Q: What does r²SCAN + SOC give for Cu₂HgGeTe₂S₂ [Fmm2] (remark: The undoped crystal's own electrons and holes change the coefficient by 10 μV/K or more up to 10²⁰ per cm³ at 300 K, up to 10²⁰ at 600 K and up to 10²¹ at 900 K, and the second set's often at heavier doping and lower temperature too. Those values, of which some even have their sign reversed, hang on the overlap, and on giving electrons and holes the same relaxation time. r2SCAN can close a real gap. HSE06 gives these bands a gap of 0.40 eV)?
A: The intrinsic carrier density at 300 K is 1.4e+19 per cm³, the intrinsic carrier density at 600 K is 3.2e+19 per cm³ and the intrinsic carrier density at 900 K is 6.4e+19 per cm³.

Task: estimate the HSE06 + SOC result for BaCuScTe3 [Cmcm].
Answer: intrinsic carrier density at 300 K 6.7e+13 per cm³, intrinsic carrier density at 600 K 6.8e+16 per cm³ and intrinsic carrier density at 900 K 9.6e+17 per cm³

Q: What does HSE06 + SOC give for Ge₂TeSe [R-3m]?
A: The intrinsic carrier density at 300 K is 4.8e+14 per cm³, the intrinsic carrier density at 600 K is 1.8e+17 per cm³ and the intrinsic carrier density at 900 K is 2.4e+18 per cm³.

Task: estimate the r²SCAN + SOC result for SrCuP [P6₃/mmc] (remark: The undoped crystal's own electrons and holes change the coefficient by 10 μV/K or more up to 10²⁰ per cm³ at 300 K, up to 10²⁰ at 600 K and up to 10²⁰ at 900 K, and the second set's often at heavier doping and lower temperature too. Those values hang on the overlap, and on giving electrons and holes the same relaxation time. r2SCAN can close a real gap. HSE06 gives these bands a gap of 0.35 eV).
Answer: intrinsic carrier density at 300 K 5.7e+19 per cm³, intrinsic carrier density at 600 K 9.5e+19 per cm³ and intrinsic carrier density at 900 K 1.5e+20 per cm³

Q: What does r²SCAN + SOC give for TiNiGe [Pnma] (remark: The undoped crystal's own electrons and holes change the coefficient by 10 μV/K or more up to 10²¹ per cm³ at 300 K, up to 10²¹ at 600 K and up to 10²¹ at 900 K, and the second set's often at heavier doping and lower temperature too. Those values, of which some even have their sign reversed, hang on the overlap, and on giving electrons and holes the same relaxation time. HSE06 gives these bands no gap)?
A: The intrinsic carrier density at 300 K is 1.9e+20 per cm³, the intrinsic carrier density at 600 K is 4.1e+20 per cm³ and the intrinsic carrier density at 900 K is 8.5e+20 per cm³.

Q: What does r²SCAN + SOC give for Zn3InGaO6 [R3m]?
A: The intrinsic carrier density at 900 K is 4.7e+15 per cm³.

Q: What does HSE06 + SOC give for ScNbIr₂Sb₂ [Pmn2₁]?
A: The intrinsic carrier density at 600 K is 6.9e+15 per cm³ and the intrinsic carrier density at 900 K is 3e+17 per cm³.

Q: What does r²SCAN + SOC give for Ca₅Ge₃ [I4/mcm] (remark: The undoped crystal's own electrons and holes change the coefficient by 10 μV/K or more up to 10²¹ per cm³ at 300 K, up to 10²¹ at 600 K and up to 10²¹ at 900 K, and the second set's often at heavier doping and lower temperature too. Those values, of which some even have their sign reversed, hang on the overlap, and on giving electrons and holes the same relaxation time. r2SCAN can close a real gap. HSE06 gives these bands no gap)?
A: The intrinsic carrier density at 300 K is 1.5e+20 per cm³, the intrinsic carrier density at 600 K is 2.8e+20 per cm³ and the intrinsic carrier density at 900 K is 4.5e+20 per cm³.

Task: estimate the r²SCAN + SOC result for HfZr₂Ni₄Sb₄ [I-42m] (remark: The undoped crystal's own electrons and holes change the coefficient by 10 μV/K or more up to 10¹⁸ per cm³ at 600 K and up to 10¹⁹ at 900 K, and the second set's often at heavier doping and lower temperature too. Those values, of which some even have their sign reversed, hang on the gap, and on giving electrons and holes the same relaxation time. HSE06 gives these bands a gap of 0.82 eV).
Answer: intrinsic carrier density at 600 K 1.7e+17 per cm³ and intrinsic carrier density at 900 K 4.2e+18 per cm³

Task: estimate the r²SCAN + SOC result for Li₂IrGa [F-43m] (remark: The undoped crystal's own electrons and holes change the coefficient by 10 μV/K or more up to 10²¹ per cm³ at 300 K, up to 10²¹ at 600 K and up to 10²¹ at 900 K, and the second set's often at heavier doping and lower temperature too. Those values, of which some even have their sign reversed, hang on the overlap, and on giving electrons and holes the same relaxation time. HSE06 gives these bands no gap).
Answer: intrinsic carrier density at 300 K 8.7e+21 per cm³, intrinsic carrier density at 600 K 8.7e+21 per cm³ and intrinsic carrier density at 900 K 8.8e+21 per cm³

Task: estimate the HSE06 + SOC result for In2GeSe [I-42d].
Answer: intrinsic carrier density at 300 K 4.5e+14 per cm³, intrinsic carrier density at 600 K 1.1e+17 per cm³ and intrinsic carrier density at 900 K 9.8e+17 per cm³

Q: What does r²SCAN + SOC give for Sr₂Zn₂As₃ [C2/m] (remark: The undoped crystal's own electrons and holes change the coefficient by 10 μV/K or more up to 10¹⁹ per cm³ at 600 K and up to 10¹⁹ at 900 K, and the second set's often at heavier doping and lower temperature too. Those values hang on the gap, and on giving electrons and holes the same relaxation time. r2SCAN usually makes a gap too narrow. HSE06 gives these bands a gap of 0.65 eV)?
A: The intrinsic carrier density at 300 K is 2.4e+16 per cm³, the intrinsic carrier density at 600 K is 2e+18 per cm³ and the intrinsic carrier density at 900 K is 1.2e+19 per cm³.